First-principles data

Fe3SrCl12 (R3c) by r2SCAN+U+rVV10 → volume per atom 31.9 A^3/atom